- monoclinic Ca2LaNbO6 (C2/m, No. 12): SevenNet-0 (machine-learned potential) (remark: without LO-TO splitting) top optical phonon 709 cm-1
- hambergite (BBe2HO4): r2SCAN (remark: without LO-TO splitting) top optical phonon 3600 cm-1
- Ti2O3(11-20)/AgYTe2(101) interface: r2SCAN+rVV10 with HSE06 band edges (remark: this method failed a lab check: a barrier's change between two metals on one substrate) electron barrier 0.493 eV, hole barrier 0.944 eV
- orthorhombic AlHO2 (Cmc21, No. 36): r2SCAN+rVV10 exfoliation energy 59.1 meV/Å², exfoliation energy 78 meV/atom, layer ionisation energy 5.94 eV, layer electron affinity 0.93 eV, layer thickness between outermost nuclei 5.28 Å
- triclinic C18H20O (P-1, No. 2): r2SCAN+rVV10 electron density of states mass 9.4 m_e, effective density of conduction states at 300 K 7.3e+20 per cm³, distance to the next conduction band 0.24 eV, hole mass 18 m_e, hole density of states mass 7.6 m_e, effective density of valence states at 300 K 5.2e+20 per cm³
- Zn–Sn–O glass (29.3 at.% Zn, 13.8 at.% Sn and 56.9 at.% O): r2SCAN with HSE06's shift (remark: a learned potential made the glass) refractive index at 633 nm 2.100
- orthorhombic Cu2MgSr (Pmmn, No. 59): r2SCAN permittivity at 633 nm (ε1) -12, permittivity at 633 nm (ε2) 8.0
- wurtzite OZn (P63mc, No. 186): r2SCAN mean lattice thermal conductivity at 300 K 48.00 W/(m K), lattice thermal conductivity across the c axis at 300 K 45.37 W/(m K), lattice thermal conductivity along the c axis at 300 K 53.26 W/(m K), mean lattice thermal conductivity at 300 K with a single isotope of each element 53.37 W/(m K); vs observed: thermal conductivity = 0.54 W/(cm K) (wurtzite, approximate value), thermal conductivity = 60 W/(m K) (wurtzite, in the basal plane), thermal conductivity = 54 W/(m K) (single crystal, along c, 300 K)